{"formula": "zinc-blende GaAs", "sg": "F4̄3m, #216", "case": "O–B complex (O_As–B_Ga)", "xc": "HSE06", "net spin moment (charge +1) [μB]": 0, "net spin moment (charge -1) [μB]": 0}
{"formula": "4H-SiC", "sg": "P63mc", "case": "Ga on Si's site next to Ti on Si's site", "xc": "HSE06", "net spin moment (charge 0) [μB]": 1, "net spin moment (charge -1) [μB]": 0}
{"formula": "hexagonal La₂O₃", "sg": "P3̄m1, #164", "case": "substitutional N impurity at the O site", "xc": "HSE06", "remark": "the host may rearrange around N_O(+7); N_O(+7) may not be converged", "net spin moment (charge +7) [μB]": 0}
{"formula": "zinc-blende SiGe", "sg": "F4̄3m, #216", "case": "C–B complex (C_Si–B_Ge), an ordered alloy", "xc": "HSE06", "remark": "B_Ge–C_Si(-1) can rearrange into a lower defect", "net spin moment (charge -1) [μB]": 0}
{"formula": "bixbyite In2O3", "sg": "Ia-3", "case": "Ti on In's site next to a vacancy of O", "xc": "HSE06", "net spin moment (charge +3) [μB]": 0, "net spin moment (charge +1) [μB]": 0}
{"formula": "monoclinic HfO₂", "sg": "P2₁/c, #14", "case": "H–Mg complex (Hᵢ–Mg_Hf)", "xc": "HSE06", "net spin moment (charge -1) [μB]": 0, "net spin moment (charge -3) [μB]": 0}
{"formula": "α-Al₂O₃", "sg": "R3̄c, #167", "case": "Mg–C complex (Mg_Al–C_Al)", "xc": "HSE06", "remark": "C_Al–Mg_Al(-4) has rearranged away from the named sites; the host may rearrange around C_Al–Mg_Al(-4); C_Al–Mg_Al(-4) may not be converged; another spin is within 0.1 eV", "net spin moment (charge -4) [μB]": 0}
{"formula": "rhombohedral LaAlO₃", "case": "substitutional Hf impurity at the Al site", "xc": "HSE06", "net spin moment (charge +1) [μB]": 0}
{"formula": "monoclinic Ga₂O₃", "case": "S–Li complex (S_O–Li_Ga)", "xc": "HSE06", "net spin moment (charge +2) [μB]": 0, "net spin moment (charge 0) [μB]": 0, "net spin moment (charge -2) [μB]": 0}
{"formula": "2H-WS₂", "sg": "P6₃/mmc, #194", "case": "W-site vacancy", "xc": "HSE06", "remark": "another spin is within 0.1 eV", "net spin moment (charge -2) [μB]": 2}
{"formula": "HfZrO₄", "sg": "Pc, #7", "case": "native O interstitial, an ordered alloy", "xc": "HSE06", "remark": "the host may rearrange around O_i(+2)", "net spin moment (charge +2) [μB]": 0}
{"formula": "α-quartz SiO₂", "sg": "P3₂21, #154", "case": "Mg–Al complex (Mg_Si–Al_Si)", "xc": "HSE06", "remark": "Al_Si–Mg_Si(-3) may not be converged", "net spin moment (charge -3) [μB]": 0}
{"formula": "wurtzite GaN", "sg": "P6₃mc, #186", "case": "Mg–F complex (Mg_Ga–F_N)", "xc": "HSE06", "net spin moment (charge +1) [μB]": 0, "net spin moment (charge -1) [μB]": 0}
{"formula": "cubic Sc₂O₃", "case": "H–Zr complex (Hᵢ–Zr_Sc)", "xc": "HSE06", "net spin moment (charge +2) [μB]": 0, "net spin moment (charge 0) [μB]": 0, "net spin moment (charge -2) [μB]": 0}
{"formula": "diamond cubic Si", "sg": "Fd-3m", "case": "Au on Si's site next to Sb on Si's site", "xc": "HSE06", "net spin moment (charge +1) [μB]": 1, "net spin moment (charge -1) [μB]": 1}
{"formula": "diamond-cubic Ge", "case": "F–S complex (Fᵢ–S_Ge)", "xc": "HSE06", "net spin moment (charge +1) [μB]": 0, "net spin moment (charge -1) [μB]": 0}